Calculated properties

| formula | symmetry | case | theory | result |
|---|---|---|---|---|
| Ag1 Rb2 S4 V1 | Fddd, #70 | - | r2SCAN and r2SCAN+rVV10 | clamped-ion dielectric permittivity ε(∞) 4.29; vibrational part of the static dielectric constant 2.53; optical index n 2.07; refractive index anisotropy (Δn) 0.360; reflectance in the transparent region below the gap 0.122; clamped-ion polarisability 27.4 Å³ per formula unit |
| Ir1 Mn1 O6 Pb1 | P3̄1c, #163 | - | r2SCAN+U | Bader volume averaged over Pb sites 20.4 Å3; Bader volume averaged over Mn sites 6.7 Å3; Bader volume averaged over Ir sites 10.9 Å3; Bader volume averaged over O sites 13.2 Å3 |
| As2 Ba4 Te1 | I4₁/amd, #141 | - | r2SCAN+rVV10 | convex hull distance ΔE_hull 77 meV/atom; atomization energy per atom 4.00 eV/atom; crystallographic density D_x 4.59 g/cc; formation enthalpy with spin-orbit coupling -1.493 eV/atom |
| Li4Mn3Fe(BO3)4 | P1 | - | r2SCAN+U | electron effective mass 0.76 m0 |
| CdSb2I2 | R-3m | - | vdW-DF-cx | mean atomic volume 34.6 Å3/atom |
| perovskite lutetium chromite | - | - | HSE06 | calculated smallest direct gap 4.53 eV; calculated E_gap with SO coupling 4.44 eV; crystallographic density D_x 8.60 g/cc; energy above the lowest-energy combination of other phases -27 meV/atom |
| Ga1 In1 S1 Se3 Zn1 | P1, #1 | electrons | HSE06 + SOC | maximum PF/τ at 900 K with a Seebeck coefficient of at least 100 μV/K in magnitude 8.7 ×10¹⁰ W/(m K² s) |
| Ir1 Mo1 O5 | Amm2, #38 | at a pressure of 6 GPa | PBEsol+DMFT | maximum dynamically screened moment of a d shell in the paramagnetic state 0.084 Bohr magnetons; largest equal-time local magnetic moment of any d shell 1.580 Bohr magnetons; effective mass enhancement 1.036 |
| Cl6 Ga1 Na1 Th1 | P4₂nm, #102 | - | r2SCAN+rVV10 | convex hull distance ΔE_hull 102 meV/atom; atomization energy per atom 4.08 eV/atom; crystallographic density D_x 3.25 g/cc; formation enthalpy with spin-orbit coupling -2.034 eV/atom |
| Pu2NCl3 | Iba2 | - | r2SCAN+U | average partial charge on plutonium by Bader partitioning 1.96 e; average partial charge on nitrogen by Bader partitioning -1.65 e; average partial charge on chlorine by Bader partitioning -0.76 e |
| Pt5 Rh1 | Cmmm, #65 | (010) plane strained biaxially by +1.5% | PBEsol+DMFT | maximum dynamically screened moment of a d shell in the paramagnetic state 0.289 Bohr magnetons; largest equal-time local magnetic moment of any d shell 1.302 Bohr magnetons; effective mass enhancement 1.082 |
| As3 K1 Mg4 | R3̄m, #166 | - | r2SCAN+rVV10 | electron effective mass 0.29 m0 |